First-principles data

Calculations on trigonal indium gallium aluminum arsenide InGaAlAs3 (P3m1) with PET-OMAD-S (machine-learned potential) yield a cell volume of 147.5 Å³ and a number of formula units Z of 1.
With r²SCAN, we obtain for SrAu4S3 (P2/m) a cell volume (64 atoms) of 1548 Å³.
With r²SCAN, we obtain for Fe48CuSn15 (Fmm2) a cell volume of 3589 Å³, a number of atoms in the cell of 256 and a volume per atom of 14.02 Å³.
Calculations on monoclinic scandium tantalum germanide ScTa6Ge (Pm) with r²SCAN yield a cell volume of 1180 Å³ and a number of atoms in the cell of 64.
Calculations on Cs4OBrI (I4mm) with SCAN+rVV10 yield a cell volume of 614.2 Å³, a number of formula units Z of 2 and a volume per atom of 43.87 Å³.
With PBEsol+D3(BJ), we obtain for orthorhombic KRb2AsCl3F3 (Fmm2) a cell volume (Z = 4) of 928.5 Å³.
With SevenNet-0 (machine-learned potential), we obtain for rhombohedral nickel platinum fluoride NiPtF6 (R-3) a cell volume (hexagonal axes) of 309.3 Å³ and a number of formula units Z of 3.
Calculations on tetragonal Bi4Zn3CoHf10Cs (P4mm) with r²SCAN yield a cell volume of 468.0 Å³ and a number of atoms in the cell of 19.
With r²SCAN, we obtain for ZrCuSi2 (P4/nmm) a cell volume of 123.7 Å³, a number of atoms in the cell of 8 and a volume per atom of 15.47 Å³.
With optB86b-vdW, we obtain for SrZn2Si2 (P-3m1) a cell volume of 108.7 Å³ and a number of atoms in the cell of 5.
With GGA-PBE, we obtain for tetragonal RbKSeBr6 (P4/nmm) a cell volume of 625.3 Å³ and a number of formula units Z of 2.
With MACE-MPA-0 (machine-learned potential), we obtain for monoclinic bismuth oxide BiO2 (C2/c) a cell volume of 385.1 Å³ and a number of atoms in the cell of 24.
Calculations on orthorhombic Ca-Zn-Al compound Ca2ZnAl (Cmcm) with LDA yield a cell volume of 370.6 Å³, a number of atoms in the cell of 16 and a volume per atom of 23.16 Å³.
Calculations on ScGaO3 (R-3) with GGA-PBEsol yield a cell volume (hexagonal axes, 30 atoms) of 317.9 Å³.
With PBEsol+SOC, we obtain for hexagonal Hf4B2GeZn (P-6m2) a cell volume of 133.4 Å³, a number of formula units Z of 1 and a volume per atom of 16.67 Å³.
With optB86b-vdW, we obtain for BiBr3 (C2/m) a cell volume (Z = 4) of 566.6 Å³.
With PET-MAD-S 1.6 (machine-learned potential), we obtain for tetragonal Th2N2BrCl (P4mm) a cell volume of 123.7 Å³, a number of formula units Z of 1 and a volume per atom of 20.62 Å³.
With r²SCAN+U, we obtain for hexagonal MnRbClF3 (P-62m) a cell volume of 367.2 Å³ and a number of atoms in the cell of 18.
Calculations on MoSi2-type PdZr2 with r²SCAN yield a cell volume of 120.1 Å³ and a number of formula units Z of 2.
Calculations on cubic Zr-Ta-Tc-Os compound ZrTaTcOs (F-43m) with r²SCAN yield a cell volume (16 atoms) of 266.4 Å³ and a volume per atom of 16.65 Å³.
Calculations on tetragonal Hg2SSe (P-4m2) with r²SCAN yield a cell volume (4 atoms) of 111.0 Å³ and a volume per atom of 27.76 Å³.
With r²SCAN+D3(BJ)+SOC, we obtain for rhombohedral indium aluminum antimonide InAlSb2 (R3m) a cell volume (hexagonal axes) of 761.8 Å³ and a number of atoms in the cell of 24.
With r²SCANh, we obtain for tetragonal GaZn2PN4 (I-42m) a cell volume of 168.0 Å³ and a number of formula units Z of 2.
Calculations on hexagonal barium silver ruthenium oxide Ba3AgRu2O9 (P63/mmc) with r²SCAN yield a cell volume (Z = 2) of 440.1 Å³.
Calculations on trigonal zirconium cadmium lead boride Zr5Cd2PbB8 (P3m1) with r²SCAN yield a cell volume of 218.7 Å³ and a number of atoms in the cell of 16.
Calculations on trigonal MoSeTe (P3m1) with rev-vdW-DF2 yield a cell volume (12 atoms) of 274.0 Å³.
With LDA, we obtain for monoclinic gallium aluminum nitride Ga3AlN4 (Cm) a cell volume (16 atoms) of 175.4 Å³.
Calculations on orthorhombic SnGe3O8 (Immm) with GGA-PBEsol yield a cell volume (24 atoms) of 243.2 Å³.
With SevenNet-l3i5 (machine-learned potential), we obtain for Ca5MgTe6 (C2/m) a cell volume (24 atoms) of 763.6 Å³.
With HSE, we obtain for tetragonal ScGe2NbO8 (I-4) a cell volume (Z = 2) of 238.8 Å³.
With GGA-PBEsol, we obtain for tetragonal calcium palladium germanide CaPd2Ge2 (I4/mmm) a cell volume of 183.8 Å³ and a number of atoms in the cell of 10.
Calculations on triclinic barium tin molybdenum selenide BaSn30MoSe32 (P1) with r²SCAN+rVV10 yield a cell volume (64 atoms) of 1734 Å³ and a volume per atom of 27.10 Å³.